{"compound": "Hf3TaIn8", "space_group": "I4/mmm, #139", "method": "LDA", "remark": "doubtful: it includes the strain energy of another functional's geometry", "mixing energy relative to HfIn2 and TaIn2 in the P4/mmm structure [meV/atom]": -2.301}